First-principles data

r2SCANh predicts that RuSnIn14La16O48 (P-1) has a total magnetic moment of 0.00 μB per formula unit.